Within PBE+D3(BJ), 1T-NbTe2 (P-3m1) is found to have a volume of the conventional unit cell (3 atoms) of 75.32 Å³.

Within PET-MAD (a learned potential that was trained on r²SCAN), at its own relaxed structure and not DFT's, orthorhombic PtGe is found to have a cell volume V (8 atoms) of 131.5 Å³.

NiCu7 (Fm-3m) was studied in r2SCAN meta-GGA, where its unit cell volume equals 361.9 Å³ and its number of atoms in the cell equals 32.

Within r²SCAN+U, Ag3CrCl2F6 (C2/m) is found to have a unit cell volume (Z = 2) of 379.2 Å³.

Si2Te3 (P-31m) was studied in r²SCAN+D4, where its volume of the conventional unit cell (10 atoms) equals 284.7 Å³.

rhombohedral KO3Nb was studied in revPBE, where its unit cell volume (hexagonal axes) equals 207.5 Å³, its number of atoms in the cell equals 15 and its volume per atom equals 13.84 Å³.

Within r2SCAN meta-GGA, Li2S2 (P4_2/mnm) is found to have a volume of the conventional unit cell (Z = 2) of 154.8 Å³.

Within DFT (PBEsol), GeBi2S2Te2 (I-4m2) is found to have a unit-cell volume of 406.2 Å³ and a number of atoms in the cell of 14.

Within rVV10, LaYO2BrI (Imm2) is found to have a cell volume V (Z = 4) of 566.1 Å³.

Within DFT-LDA, BaBeSnO4 (Cm) is found to have a cell volume (Z = 2) of 213.3 Å³.

SrLa2Te2F4 (I4/mmm) was studied in PET-OMAD-S (machine-learned potential), where its unit cell volume equals 373.6 Å³ and its number of atoms in the cell equals 18.

Within PET-OMat-S+D3(BJ) (machine-learned potential), Li2LaSbTe3S (Pm) is found to have a unit-cell volume of 213.7 Å³ and a number of formula units Z of 1.

Within DFT (PBE), Ni3Al4 (C2/m) is found to have a unit cell volume of 202.8 Å³ and a number of formula units Z of 2.

YCo4Sn2Ge4 (I-42m) was studied in PET-OMat-S (machine-learned potential), where its unit cell volume equals 366.8 Å³, its number of atoms in the cell equals 22 and its volume per atom equals 16.67 Å³.

Within r²SCAN+rVV10, In26AlP27 (F-43m) is found to have a unit cell volume of 5460 Å³ and a number of formula units Z of 4.

Within r2SCAN meta-GGA, Ag4Ni5 (C2/m) is found to have a volume of the conventional unit cell (Z = 2) of 244.9 Å³.

stannite Ag2CoSnS4 was studied in PET-OMat-S (machine-learned potential), where its conventional cell volume (16 atoms) equals 365.0 Å³ and its volume per atom equals 22.81 Å³.

Within DFT (PBEsol), InGa2As2Sb (Cm) is found to have a unit cell volume of 635.9 Å³ and a number of formula units Z of 4.

Within DFT-LDA, wurtzite ZnS (P63mc) is found to have a unit cell volume of 76.18 Å³ and a number of atoms in the cell of 4.

Ga3NPSb (P3m1) was studied in r²SCAN+D3(BJ), where its unit-cell volume (Z = 1) equals 116.8 Å³.

MgCuO2 (P-6m2) was studied in PET-OMat-S (machine-learned potential), where its unit-cell volume (4 atoms) equals 44.71 Å³.

SrCa2O3 (P-3m1) was studied in r2SCAN meta-GGA, where its unit cell volume (Z = 1) equals 89.22 Å³ and its volume per atom equals 14.87 Å³.

Within r²SCAN+U, KNaNi2O4 (P1) is found to have a unit cell volume of 326.6 Å³, a number of formula units Z of 3 and a volume per atom of 13.61 Å³.

PtCu5Al4 (P3m1) was studied in HSE06 hybrid DFT, where its cell volume V (10 atoms) equals 139.2 Å³.

Cs3Au3SbP (R3m) was studied in r²SCAN+rVV10, where its unit-cell volume (hexagonal axes, Z = 3) equals 814.1 Å³.

Nb2CAs MAX phase (P63/mmc) was studied in r2SCAN meta-GGA, where its cell volume (Z = 2) equals 115.0 Å³.

LaTiAu2Zn (I-4m2) was studied in r2SCAN meta-GGA, where its unit cell volume (Z = 2) equals 211.7 Å³ and its volume per atom equals 21.17 Å³.

CoB (Pnma) was studied in revTPSS, where its volume of the unit cell equals 60.08 Å³ and its number of formula units Z equals 4.

Within WC, CsH2I (Pmmn) is found to have a cell volume V (8 atoms) of 239.0 Å³.

Within HSE06+D3, WS2 (P-6m2) is found to have a volume of the unit cell (3 atoms) of 58.06 Å³.

Within DFT (PBEsol), CsSrCl3 (Cmcm) is found to have a cell volume of 661.0 Å³ and a number of formula units Z of 4.

Hf2MoIn (Fm-3m) was studied in r2SCAN meta-GGA, where its conventional cell volume (Z = 4) equals 315.0 Å³ and its volume per atom equals 19.69 Å³.